Computed values

Q: What does r2SCAN give for Hf$_{5}$C$_{4}$N (Immm)?
A: The unit cell volume is 246.4 Å³, the number of formula units Z is 2 and the volume per atom is 12.32 Å³.

Task: estimate the vdW-DF2 result for Sc$_{2}$CuGa$_{3}$ (P3m1).
Answer: volume of the conventional unit cell (Z = 1) 113.3 Å³

Task: estimate the MACE-MPA-0+D3(BJ) (machine-learned potential) result for Ga$_{2}$AlP$_{2}$As (P3m1).
Answer: unit cell volume 126.2 Å³, number of formula units Z 1 and volume per atom 21.03 Å³

Q: What does PBEsol give for PbMoSe$_{4}$ (P$\bar{1}$)?
A: The cell volume is 299.8 Å³ and the number of formula units Z is 2.